r²SCAN+rVV10 run on ScSeBr [Pmmn] finished: effective mass of electrons in the layer plane = 1.2 mₑ, electron effective mass m_n* (density of states) = 2.9 mₑ, N_C (300 K) = 1.2e+20 cm⁻³, CB1–CB2 separation = 0.00 eV, hole mass = 0.59 mₑ, in-plane effective mass of holes = 0.40 mₑ
r²SCAN and HSE06 run on Ba₃NbO₆ [P1] finished: static relative permittivity = 21.6
DFT-r2SCAN run on YHfRh [C2/m] finished: net spin moment with SOC = 0.38 μB per formula unit
HISS run on CsMnBiCl₆(112̄0) [P312], 6.8-Å-thick slab finished: calculated band gap = 5.31 eV
DFT-r2SCAN run on Ti₃GaB₄ [Pmmm] finished: stiffness coefficient c11 = 498 GPa, stiffness coefficient c12 = 103 GPa, stiffness coefficient c13 = 90.9 GPa, stiffness coefficient c22 = 347 GPa, stiffness coefficient c23 = 136 GPa, stiffness coefficient c33 = 355 GPa
PET-MAD-S 1.6 (machine-learned potential) run on Fr2AsOF5 [I4mm] finished: bulk modulus B = 23 GPa
PET-OMat-S+D3(BJ) (machine-learned potential) run on SrCa₂S₃ [P3̄m1] finished: softest optical mode frequency at q = 0 (negative if unstable) = 107.3 cm⁻¹, average κ_L at room temperature = 9.414 W/(m K), κ_L (⊥ c, 300 K) = 10.32 W/(m K), c-axis lattice thermal conductivity at room temperature = 7.597 W/(m K), average κ_L at room temperature (isotopically pure) = 9.698 W/(m K)
r²SCAN + SOC run on Mg₄B₆O₁₃ [I4̄3m], conduction-band electrons finished: S at carrier concentration 1e+18 cm⁻³ and T = 900 K = -575 μV K⁻¹, S at carrier concentration 1e+19 cm⁻³ and T = 900 K = -378 μV K⁻¹, S at carrier concentration 1e+20 cm⁻³ and T = 900 K = -190 μV K⁻¹, S at carrier concentration 1e+21 cm⁻³ and T = 900 K = -56 μV K⁻¹
GW (G0W0@r²SCAN) run on Lu3TaO7 [C2221] finished: calculated band gap = 5.62 eV
mTASK run on Cd₅Mg₂Te₇ [R3m] finished: m_h* (harmonic average over directions) = 0.387 mₑ
r²SCAN+rVV10 run on amorphous silicon oxynitride (SiO₀.₅₄₅N₀.₉₇) (remark: a learned potential made the glass; this method failed its lab check; its conductivities tend to be low) finished: harmonic (Allen-Feldman) thermal conductivity at 100 K = 0.468 W/(m K), harmonic (Allen-Feldman) thermal conductivity at 150 K = 0.754 W/(m K), harmonic (Allen-Feldman) thermal conductivity at 200 K = 0.975 W/(m K), harmonic (Allen-Feldman) thermal conductivity at 250 K = 1.14 W/(m K), harmonic (Allen-Feldman) thermal conductivity at 400 K = 1.45 W/(m K), harmonic (Allen-Feldman) thermal conductivity at 500 K = 1.55 W/(m K)
DD-RSH-CAM run on RbBS3 [P21/c], Br on S's site, site 4e at 0.06 0.7 0.87 finished: charge-state transition level (+/-) referenced to the VBM = 2.26 eV, charge-state transition level (+/-) under the CBM = 2.41 eV
DFT-r2SCAN run on Ba2NiZn3Si2 [P3m1] finished: bulk modulus B = 55 GPa
DFT-r2SCAN run on K₂BaMnV₂O₈ [P3̄m1], inner-shell 2p electrons of V atoms, reference: vanadium, in space group 229 finished: initial-state contribution to the core-level shift = 1.24 eV
DFT-r2SCAN run on Sc₃Rh₅B₂ [P4/mbm] finished: resistivity ρ at 300 K = 17.0 uOhm cm
DFT-HSE06 run on Na2SnF6 [P-31m], O substituting for F, 1 in 36 finished: ΔE_sub = 3.73 eV